{"formula": "trigonal V2Mg4O9", "sg": "P-3c1, no. 165", "case": "at 300 K", "xc": "r2SCAN meta-GGA", "lattice thermal conductivity [W/(m K)]": 4.9, "lattice thermal conductivity without isotope scattering [W/(m K)]": 5.0, "κ_lat (grain size 100 nm) [W/(m K)]": 3.8, "thermal diffusivity due to phonons [mm²/s]": 1.6, "CV [MJ/(m³ K)]": 3.04, "heat-capacity-weighted anharmonic phonon linewidth as a percentage of frequency": 2.9}
{"formula": "triclinic CaZn2P2O8", "sg": "P-1, no. 2", "case": "at 600 K", "xc": "r2SCAN meta-GGA", "lattice thermal conductivity [W/(m K)]": 1.3, "lattice thermal conductivity without isotope scattering [W/(m K)]": 1.3, "κ_lat (grain size 100 nm) [W/(m K)]": 1.2, "thermal diffusivity due to phonons [mm²/s]": 0.46, "CV [MJ/(m³ K)]": 2.87, "heat-capacity-weighted anharmonic phonon linewidth as a percentage of frequency": 8.0}
{"formula": "tetragonal Ta2MnO6", "sg": "P42/mnm, no. 136", "case": "at 600 K", "xc": "r²SCAN+U", "lattice thermal conductivity [W/(m K)]": 3.3, "lattice thermal conductivity without isotope scattering [W/(m K)]": 3.3, "κ_lat (grain size 100 nm) [W/(m K)]": 2.8, "thermal diffusivity due to phonons [mm²/s]": 1.0, "CV [MJ/(m³ K)]": 3.24, "heat-capacity-weighted anharmonic phonon linewidth as a percentage of frequency": 7.2}
{"formula": "monoclinic Sn3Cs2Sb2S10", "sg": "P21/c, no. 14", "case": "at 300 K", "xc": "r²SCAN+rVV10", "lattice thermal conductivity [W/(m K)]": 0.62, "lattice thermal conductivity without isotope scattering [W/(m K)]": 0.62, "κ_lat (grain size 100 nm) [W/(m K)]": 0.51, "thermal diffusivity due to phonons [mm²/s]": 0.47, "CV [MJ/(m³ K)]": 1.32, "heat-capacity-weighted anharmonic phonon linewidth as a percentage of frequency": 4.0}
{"formula": "α-Pt2Si", "case": "at 600 K", "xc": "r2SCAN meta-GGA", "remark": "metallic, and in good metals electrons carry most of the heat; by r2SCAN, their part is 170 W/(m K) at 300 K; the lattice part leaves out scattering by electrons, so may be too high", "a-axis lattice thermal conductivity [W/(m K)]": 9.8, "κph ∥ b [W/(m K)]": 9.8, "κL,c [W/(m K)]": 3.7}
{"formula": "monoclinic MoSeCl3", "sg": "C2/c, no. 15", "case": "at 300 K", "xc": "r²SCAN+U+rVV10", "a-axis lattice thermal conductivity [W/(m K)]": 1.4, "κph ∥ b [W/(m K)]": 0.74, "κL,c [W/(m K)]": 1.8}
{"formula": "Rb3Sc3HfSe8", "sg": "R-3m", "case": "at 600 K", "xc": "r²SCAN+rVV10", "lattice thermal conductivity [W/(m K)]": 1.0, "lattice thermal conductivity without isotope scattering [W/(m K)]": 1.0, "κ_lat (grain size 100 nm) [W/(m K)]": 0.85, "thermal diffusivity due to phonons [mm²/s]": 0.69, "CV [MJ/(m³ K)]": 1.45, "heat-capacity-weighted anharmonic phonon linewidth as a percentage of frequency": 4.4}
{"formula": "triclinic PdSi4P4", "sg": "P1, no. 1", "case": "at 600 K", "xc": "r2SCAN meta-GGA", "a-axis lattice thermal conductivity [W/(m K)]": 5.2, "κph ∥ b [W/(m K)]": 5.2, "κL,c [W/(m K)]": 6.0}
{"formula": "rhombohedral MgZrB2O6", "sg": "R-3, no. 148", "case": "at 600 K", "xc": "r2SCAN meta-GGA", "lattice thermal conductivity [W/(m K)]": 4.6, "lattice thermal conductivity without isotope scattering [W/(m K)]": 4.8, "κ_lat (grain size 100 nm) [W/(m K)]": 3.8, "thermal diffusivity due to phonons [mm²/s]": 1.3, "CV [MJ/(m³ K)]": 3.54, "heat-capacity-weighted anharmonic phonon linewidth as a percentage of frequency": 2.7}
{"formula": "Sr4PtO6", "sg": "R-3c", "case": "at 300 K", "xc": "r2SCAN meta-GGA", "a-axis lattice thermal conductivity [W/(m K)]": 3.4, "κph ∥ b [W/(m K)]": 3.4, "κL,c [W/(m K)]": 4.2}
{"formula": "trigonal VBaTeO6", "sg": "P-31c, no. 163", "case": "at 600 K", "xc": "r2SCAN meta-GGA", "lattice thermal conductivity [W/(m K)]": 2.1, "lattice thermal conductivity without isotope scattering [W/(m K)]": 2.1, "κ_lat (grain size 100 nm) [W/(m K)]": 1.9, "thermal diffusivity due to phonons [mm²/s]": 0.82, "CV [MJ/(m³ K)]": 2.56, "heat-capacity-weighted anharmonic phonon linewidth as a percentage of frequency": 5.4}
{"formula": "monoclinic Ga2SrSi2O8", "sg": "P21/c, no. 14", "case": "at 300 K", "xc": "r2SCAN meta-GGA", "a-axis lattice thermal conductivity [W/(m K)]": 3.0, "κph ∥ b [W/(m K)]": 2.6, "κL,c [W/(m K)]": 3.5}
{"formula": "rhombohedral MgLa2SiO6", "sg": "R-3, no. 148", "case": "at 300 K", "xc": "r2SCAN meta-GGA", "a-axis lattice thermal conductivity [W/(m K)]": 5.1, "κph ∥ b [W/(m K)]": 5.1, "κL,c [W/(m K)]": 6.0}
{"formula": "tetragonal TlIO4", "sg": "I41/a, no. 88", "case": "at 300 K", "xc": "r2SCAN meta-GGA", "a-axis lattice thermal conductivity [W/(m K)]": 0.70, "κph ∥ b [W/(m K)]": 0.70, "κL,c [W/(m K)]": 0.64}
{"formula": "tetragonal TaHfCrO6", "sg": "P42nm, no. 102", "case": "at 600 K", "xc": "r²SCAN+U", "a-axis lattice thermal conductivity [W/(m K)]": 5.2, "κph ∥ b [W/(m K)]": 5.2, "κL,c [W/(m K)]": 5.6}
{"formula": "monoclinic ZrLaBaN3", "sg": "P21/m, no. 11", "case": "at 300 K", "xc": "r2SCAN meta-GGA", "lattice thermal conductivity [W/(m K)]": 4.1, "lattice thermal conductivity without isotope scattering [W/(m K)]": 4.1, "κ_lat (grain size 100 nm) [W/(m K)]": 3.1, "thermal diffusivity due to phonons [mm²/s]": 2.1, "CV [MJ/(m³ K)]": 2.00, "heat-capacity-weighted anharmonic phonon linewidth as a percentage of frequency": 3.1}